DFT results

Within PET-OMat-S+D3(BJ) (machine-learned potential), TiCl4 in C2/c is found to have a volume of the conventional unit cell (Z = 4) of 494.3 Å³.

Within DFT-LDA, PbTiO2Se in P4/mmm is found to have a volume of the conventional unit cell of 78.60 Å³ and a number of atoms in the cell of 5.

RhIrFe$_{2}$Zr$_{4}$ in P4/mmm was studied in PET-OMat-S (machine-learned potential), where its volume of the conventional unit cell equals 137.8 Å³, its number of atoms in the cell equals 8 and its volume per atom equals 17.22 Å³.

ScTbSb in P4/nmm was studied in r²SCAN+rVV10, where its volume of the conventional unit cell equals 152.6 Å³ and its number of formula units Z equals 2.

Within DFT (PBE), Mn$_{5}$MgS$_{3}$Se$_{3}$ in P3m1 is found to have a volume of the conventional unit cell (12 atoms) of 291.9 Å³.

PbGeP2 in I-42d was studied in r²SCAN+SOC, where its volume of the conventional unit cell equals 383.3 Å³ and its number of formula units Z equals 4.

Within DFT (PBE), Al$_{5}$Ti$_{3}$ in Pmmm is found to have a volume of the conventional unit cell (Z = 1) of 128.3 Å³.

Li2GeO3 in Cmc21 was studied in DFT (PBEsol), where its volume of the conventional unit cell (Z = 4) equals 255.0 Å³.

OsRuB$_{2}$ in P-3m1 was studied in r2SCAN meta-GGA, where its volume of the conventional unit cell equals 81.60 Å³, its number of formula units Z equals 2 and its volume per atom equals 10.20 Å³.

LaC4 in C2/m was studied in r²SCAN+rVV10, where its volume of the conventional unit cell equals 252.6 Å³, its number of atoms in the cell equals 20 and its volume per atom equals 12.63 Å³.

Within HSE06 hybrid DFT, Si$_{3}$F$_{10}$ in P2$_{1}$ is found to have a volume of the conventional unit cell of 1051 Å³, a number of atoms in the cell of 52 and a volume per atom of 20.22 Å³.

Within r2SCAN meta-GGA, Cs$_{2}$S$_{2}$O$_{6}$ in P6$_{3}$mc is found to have a volume of the conventional unit cell (20 atoms) of 407.4 Å³.

Sr$_{4}$AgLi$_{3}$As$_{4}$ in I-42m was studied in SOGGA, where its volume of the conventional unit cell (Z = 2) equals 548.7 Å³.

Within r²SCAN+rVV10, Li2CdSe2 in Pmn21 is found to have a volume of the conventional unit cell of 223.1 Å³ and a number of atoms in the cell of 10.

K$_{4}$Mn$_{3}$O$_{6}$H$_{2}$ in C2 was studied in r2SCAN meta-GGA, where its volume of the conventional unit cell equals 467.1 Å³ and its number of formula units Z equals 2.

Within MACE-MPA-0+D3(BJ) (machine-learned potential), scheelite WCaO$_{4}$ is found to have a volume of the conventional unit cell of 318.6 Å³ and a number of atoms in the cell of 24.

Within r²SCAN+rVV10, NiLi$_{2}$OF$_{2}$ in I4/mmm is found to have a volume of the conventional unit cell (12 atoms) of 100.8 Å³ and a volume per atom of 8.400 Å³.

Cu$_{2}$Pt$_{2}$Li in R-3m was studied in r2SCAN meta-GGA, where its volume of the conventional unit cell (hexagonal axes) equals 199.2 Å³ and its number of atoms in the cell equals 15.

Hf5B2 in P-6m2 was studied in r2SCAN meta-GGA, where its volume of the conventional unit cell equals 120.0 Å³, its number of formula units Z equals 1 and its volume per atom equals 17.14 Å³.

BiO$_{4}$I in Pca2$_{1}$ was studied in HSE06+D3, where its volume of the conventional unit cell (24 atoms) equals 347.5 Å³.

AlScO$_{3}$ in R3c was studied in DFT (PBE), where its volume of the conventional unit cell (hexagonal axes, 30 atoms) equals 301.5 Å³.

Mn$_{5}$Ge$_{3}$B in P6$_{3}$/mcm was studied in r2SCAN meta-GGA, where its volume of the conventional unit cell equals 223.4 Å³ and its number of formula units Z equals 2.

Within r²SCAN+rVV10, AlOHF$_{2}$ in I4$_{1}$/amd is found to have a volume of the conventional unit cell (Z = 8) of 466.4 Å³.

Within r²SCAN+rVV10, Bi$_{2}$Sb$_{2}$S$_{3}$ in R-3m is found to have a volume of the conventional unit cell (hexagonal axes) of 582.3 Å³ and a number of formula units Z of 3.

Ag$_{4}$Y$_{6}$CeLa in I4/mmm was studied in DFT-LDA (remark: doubtful), where its volume of the conventional unit cell equals 584.2 Å³ and its number of atoms in the cell equals 24.

Within DFT (PBEsol), W$_{2}$MoNaSe$_{3}$ in P2$_{1}$/m is found to have a volume of the conventional unit cell (Z = 2) of 290.2 Å³.

Within mBEEF, In4GeBi2S in I-42m is found to have a volume of the conventional unit cell (Z = 2) of 529.2 Å³.

PaAcO$_{4}$ in R-3m was studied in r²SCAN+rVV10, where its volume of the conventional unit cell (hexagonal axes) equals 266.0 Å³ and its number of atoms in the cell equals 18.

Within r2SCAN meta-GGA, ZnIn4P4Te in R3m is found to have a volume of the conventional unit cell (hexagonal axes) of 797.1 Å³ and a number of formula units Z of 3.

Within r²SCAN+D3(BJ)-ATM+SOC, AlMgPt$_{6}$ in Fm-3m is found to have a volume of the conventional unit cell (Z = 4) of 473.0 Å³.

Within PET-OMat-S (machine-learned potential), Zn$_{4}$N$_{2}$Se in Cmcm is found to have a volume of the conventional unit cell of 378.0 Å³ and a number of atoms in the cell of 28.

Within r2SCAN meta-GGA, CrBiPbO$_{4}$ in P4$_{2}$/m is found to have a volume of the conventional unit cell of 439.6 Å³ and a number of atoms in the cell of 28.